Calculated properties

[r²SCAN] B35 CoSn(0001) surface, half a layer of Sn termination above Co3Sn: perpendicular relaxation of the outermost tin atoms away from the slab's central plane = 0.02 Å